DFT results

formula & symmetry & method & unscreened Drude plasma energy [eV] & smallest eigenvalue of the unscreened plasma frequency tensor [eV] & lowest-energy plasmon [eV] & extent of the optically clear region above the plasmon energy [eV] & plasmonic figure of merit −ε′/ε″ at 633 nm & solar absorptance α$_{s}$ (opaque) [%] \\
\hline
AgHf$_{2}$Zn$_{3}$ & Fmmm & r²SCAN & 4.84 & 3.57 & 3.87 & 0.00 & 0.27 & 43 \\